Simulation summary

monoclinic ZrO₂ (P2₁/c, #14), (Hᵢ + Ta(Zr)) complex | r²SCAN | metastable transition level above valence band (+2/+1) 3.69 eV | metastable transition level above valence band (+1/0) 2.20 eV
Mn₂GeSe₅ (P3̄m1, #164) | r²SCAN+rVV10 (remark: the magnetic order is undecided) | largest atomic moment 3.88 μB | magnetisation 0.50 T | size of the spin polarisation at Fermi level 82 % | lead of parallel spins over the best other order 0.0 meV per magnetic atom
C14H14MnN10 (P21/c) | r²SCAN+rVV10 | mean Bader charge (Mn) 1.56 e | mean Bader charge (C) 0.24 e | mean Bader charge (N) -0.60 e | mean Bader charge (H) 0.07 e
RbNaRu₂O₈ (P2/c, #13) | r²SCAN | largest spin moment within a sphere 0.37 μB
Cs₄IrO₅ (I4, #79) | HSE | calculated band gap 2.41 eV
RbLiCrO₄ (P31c, #159), holes | r²SCAN + SOC | Seebeck coefficient at 600 K (doping 1e+18 per cm³) 823 μV/K | Seebeck coefficient at 600 K (doping 1e+19 per cm³) 625 μV/K | Seebeck coefficient at 600 K (doping 1e+20 per cm³) 426 μV/K | Seebeck coefficient at 600 K (doping 1e+21 per cm³) 229 μV/K
schafarzikite-type ZnSb₂O₄, Vac(O)⁰, site 8g at 0.18 0.68 0.25, O-rich | r²SCAN | defect formation energy 3.68 eV
CdInSbTe (R3m, #160), Sb(Te) | DD-RSH-CAM | transition level above valence band (0/-1) 0.03 eV | transition level below conduction band (0/-1) 0.95 eV
Pm3̄m NdHg(110)/Cc Cu₂GeS₃(010) | r²SCAN+rVV10 (remark: this method failed a lab check: work of separation) | work of separation 2.16 J/m²
NaInW₂O₈ (P2/c, #13) | r²SCAN | calculated band gap 3.71 eV
Tl₄WO₅ (I4/m, #87) | r²SCAN | calculated least direct gap with spin-orbit coupling 2.08 eV
Hf₂AuZn₆ (P3̄m1, #164) | r²SCAN | shear modulus 29.1 GPa | Young's modulus 80.6 GPa | Poisson ratio 0.39 | density 10.9 g/cm³ | hydrostatic bulk modulus 116 GPa | universal anisotropy index 1.9
K₂NaAlP₂ (Ibam, #72) | r²SCAN | lattice constant a 6.604 Å | lattice constant b 14.57 Å | lattice constant c 6.277 Å
BaSr7Nb8O24 (Pm-3m) | HSE | calculated band gap 0.00 eV
zinc-blende GaP | r²SCAN | largest longitudinal e 0.17 C/m² | largest longitudinal d 1.1 pC/N | largest shear d 2.0 pC/N | size of hydrostatic d 0.0 pC/N | largest longitudinal g 11.3 mV m/N | largest thickness coupling k2 0.1 %
V4MoSn (P4/mmm) | r²SCAN | mean interband ε2 from 800 to 2500 nm 46